We ran optB88-vdW on tetragonal Cu$_2$Al (I4/mmm, #139) and found that its volume of the conventional unit cell (Z = 2) is 77.73 Å³.
We ran HSE12 on cubic Be$_6$NiO$_8$ (Fm$\bar{3}$m, #225) and found that its volume of the conventional unit cell is 391.8 Å³, its number of atoms in the cell is 60 and its volume per atom is 6.530 Å³.
We ran PET-OMat-S (machine-learned potential) on trigonal TaZr$_2$C$_2$Si (P3m1, #156) and found that its volume of the conventional unit cell (12 atoms) is 172.7 Å³.
We ran r2SCAN meta-GGA on hexagonal Y$_2$O$_3$ (P$\bar{3}$m1, #164) and found that its volume of the conventional unit cell (Z = 1) is 67.71 Å³.
We ran PW91 on tetragonal NaAlGe (P4/nmm, #129) and found that its volume of the conventional unit cell (6 atoms) is 130.6 Å³.
When tetragonal KCa$_2$PdH$_5$ (I4/mcm, #140) is calculated with r2SCAN meta-GGA, the volume of the conventional unit cell is 499.0 Å³ and the number of atoms in the cell is 36.
We ran r2SCAN+rVV10 on orthorhombic Cs$_2$PdBi$_2$ (Cmcm, #63) and found that its volume of the conventional unit cell (20 atoms) is 797.2 Å³ and its volume per atom is 39.86 Å³.
We ran PET-MAD-S 1.6 (machine-learned potential) on sulvanite Cu$_3$NbS$_4$ (P$\bar{4}$3m, #215) and found that its volume of the conventional unit cell (Z = 1) is 166.3 Å³ and its volume per atom is 20.78 Å³.
We ran DFT (PBEsol) on monoclinic CSi$_2$ (Cm, #8) and found that its volume of the conventional unit cell (Z = 8) is 319.7 Å³.
When orthorhombic ScNi$_2$Cu$_4$ (Pnma, #62) is calculated with DFT (PBE), the volume of the conventional unit cell is 370.7 Å³ and the number of atoms in the cell is 28.
When monoclinic TaVSe$_5$ (Pm, #6) is calculated with PET-OMAD-S+D3(BJ) (machine-learned potential), the volume of the conventional unit cell (7 atoms) is 170.7 Å³ and the volume per atom is 24.38 Å³.
We ran MACE-MPA-0 (machine-learned potential) on orthorhombic YScInN$_3$ (Imm2, #44) and found that its volume of the conventional unit cell (Z = 2) is 156.9 Å³.
We ran r2SCAN meta-GGA on Ga5P4As (I-4m2) and found that its volume of the conventional unit cell (20 atoms) is 414.5 Å³.
We ran r2SCAN meta-GGA on ZrTi3 (Pmmn) and found that its volume of the conventional unit cell is 150.9 Å³, its number of formula units Z is 2 and its volume per atom is 18.86 Å³.
When tetragonal SrCuSeF (P4/nmm, #129) is calculated with HSE06 hybrid DFT, the volume of the conventional unit cell (Z = 2) is 147.3 Å³.
We ran DFT (PBEsol) on triclinic La$_2$Au$_2$S$_5$O (P1, #1) and found that its volume of the conventional unit cell (Z = 1) is 219.4 Å³.
When Li2SrCrO4 (I-42m) is calculated with r2SCAN meta-GGA, the volume of the conventional unit cell (Z = 2) is 187.5 Å³.
When cubic Pb$_2$Pt$_2$O$_7$ (Fd$\bar{3}$m, #227) is calculated with r2SCAN meta-GGA, the volume of the conventional unit cell (88 atoms) is 1119 Å³.
When CuGe2SnO5 (P3m1) is calculated with rev-vdW-DF2, the volume of the conventional unit cell (Z = 1) is 132.8 Å³.
When monoclinic AlTiTaO$_6$ (P2, #3) is calculated with r2SCAN meta-GGA, the volume of the conventional unit cell (18 atoms) is 182.3 Å³ and the volume per atom is 10.13 Å³.
We ran DFT (PBEsol) on monoclinic Ta$_4$CN$_3$ (P2/m, #10) and found that its volume of the conventional unit cell (Z = 1) is 84.27 Å³.
When Ca2TaIr4Ge3 (P-4m2) is calculated with r2SCAN meta-GGA, the volume of the conventional unit cell (10 atoms) is 183.8 Å³ and the volume per atom is 18.38 Å³.
When monoclinic Ga$_3$AsTeSe$_2$ (Cm, #8) is calculated with r2SCAN+rVV10, the volume of the conventional unit cell is 356.3 Å³ and the number of atoms in the cell is 14.
We ran DFT-LDA on AlB5N6 (Cm) and found that its volume of the conventional unit cell is 155.3 Å³ and its number of atoms in the cell is 24.
When orthorhombic Li$_2$Ti$_3$Pd$_2$AuIn$_3$ (Imm2, #44) is calculated with HSEsol, the volume of the conventional unit cell is 365.0 Å³ and the number of formula units Z is 2.
We ran r2SCAN meta-GGA on orthorhombic CrHf$_2$N$_4$ (Pbam, #55) and found that its volume of the conventional unit cell is 149.7 Å³ and its number of atoms in the cell is 14.
When orthorhombic CrCoB (Pnma, #62) is calculated with DFT (PBE), the volume of the conventional unit cell is 108.2 Å³ and the number of formula units Z is 4.
When tetragonal Ba$_2$WO$_4$ (I4/mmm, #139) is calculated with SevenNet-l3i5 (machine-learned potential) (remark: doubtful: it relaxed to a cell whose proportions differ from the given one's by over 8%), the volume of the conventional unit cell (Z = 2) is 241.9 Å³ and the volume per atom is 17.28 Å³.
We ran r2SCAN meta-GGA on stranskiite (CuZn$_2$As$_2$O$_8$) and found that its volume of the conventional unit cell (13 atoms) is 155.8 Å³ and its volume per atom is 11.99 Å³.
We ran PET-OMAD-S (machine-learned potential) on cubic Cs$_2$TlGaCl$_6$ (Fm$\bar{3}$m, #225) and found that its volume of the conventional unit cell is 1220 Å³ and its number of atoms in the cell is 40.
We ran r2SCAN+rVV10 on cubic NiGe$_3$P$_4$ (P$\bar{4}$3m, #215) and found that its volume of the conventional unit cell (Z = 1) is 149.6 Å³.
We ran r2SCAN meta-GGA on alpha-Rb2Te (Pnma) and found that its volume of the conventional unit cell is 560.3 Å³ and its number of atoms in the cell is 12.